formula & space group & method & result \\
\hline
Heusler SnMnNi$_{2}$ & Fm$\bar{3}$m, No. 225 & r2SCAN meta-GGA & cell volume 218.1 Å³; number of atoms in the cell 16 \\
orthorhombic WO$_{2}$F$_{2}$ & P2$_{1}$2$_{1}$2$_{1}$, No. 19 & r2SCAN+rVV10 & cell volume (20 atoms) 288.6 Å³; volume per atom 14.43 Å³ \\
triclinic InMnAgS$_{3}$ & P1, No. 1 & DFT (PBEsol) & cell volume (Z = 1) 134.4 Å³ \\
orthorhombic Al$_{4}$PAs$_{3}$ & Amm2, No. 38 & PET-MAD-S 1.6 (machine-learned potential) & cell volume 357.0 Å³; number of atoms in the cell 16 \\
RhAuGa3 & C2/m & r2SCAN+D3(BJ) & cell volume 329.3 Å³; number of formula units Z 4 \\
tetragonal PtWZr$_{6}$ & I4/mmm, No. 139 & r2SCAN-L & cell volume (Z = 2) 334.0 Å³ \\
rhombohedral TaBiC$_{2}$ & R3m, No. 160 & PBEsol+D3(BJ)+SOC & cell volume (hexagonal axes, 12 atoms) 213.0 Å³; volume per atom 17.75 Å³ \\
triclinic C$_{16}$H$_{12}$F$_{2}$N$_{2}$O & P$\bar{1}$, No. 2 & r2SCAN+rVV10 & cell volume (Z = 2) 621.7 Å³ \\